Computed values

RbFe(SeO4)2 in P321 by r2SCAN+U → effective density of valence states at 300 K 2.5e+20 per cm³, distance to the next valence band of its spin 0.00 eV, distance to the valence top of the other spin 0.03 eV
CoGaLiTa in F-43m by hybrid DFT (HSE06) → theoretical least direct gap 2.03 eV, theoretical band gap with spin-orbit coupling 1.44 eV
Sc4SeS3 in P63/mmc, neutral Sc vacancy (next to 3 S and 3 Se), 48-atom cell by hybrid DFT (HSE06) → density of states within about 0.4 eV of the Fermi level 0.356 states/eV per atom
GeTiSe3 in R-3, at 4.5 GPa by r2SCAN+D3(BJ) → magnetic moment 0.07 μB per atom